DFT results

crystal; symmetry; theory; σ_abs/V for a small spherical nanoparticle in water at λ = 400–700 nm [μm²/μm³]; σ_abs/V for a small spherical nanoparticle in water at λ = 700–1350 nm [μm²/μm³]
SmMo6Se8; #148; r²SCAN; 6.8; 1.4